Task: estimate the r²SCAN+rVV10 result for amorphous Ge42Si14Te27Se17 (remark: a learned potential made the glass; this method failed its lab check; its conductivities tend to be low).
Answer: thermal conductivity (Allen-Feldman, 600 K) 0.170 W/(m·K)

Task: estimate the HISS+SOC result for CuIn₄ (space group Pm3̄m, #221).
Answer: calculated electronic band gap 0.00 eV

Q: What does r2SCAN meta-GGA give for Y₂AgZn₄Al₃ (space group P4̄m2, #115)?
A: The elastic tensor component C11 is 134 GPa, the elastic tensor component C12 is 49.1 GPa, the elastic tensor component C13 is 67.0 GPa, the elastic tensor component C33 is 132 GPa, the elastic tensor component C44 is 45.5 GPa and the elastic tensor component C66 is 44.2 GPa.

Task: estimate the r2SCAN meta-GGA result for Fe₃RhPd₂ (space group Cmmm, #65).
Answer: density 9.81 g cm⁻³